{"formula": "NaY3FeOs3O14", "sg": "R-3m", "xc": "r2SCAN+U, by a search for non-collinear orders", "net moment with spins free to turn [μB per formula unit]": 0.00}
{"formula": "CuFeRh2O5", "sg": "P-6m2", "xc": "r2SCAN+U, by a search for non-collinear orders", "net moment with spins free to turn [μB per formula unit]": 0.00}